Calculated properties

With r2SCAN, we obtain for Zr4Ru2In5 in P2/m an imaginary part of the dielectric constant due to interband transitions at 3 eV of 16 and an imaginary part of the dielectric constant due to interband transitions at 5 eV of 11.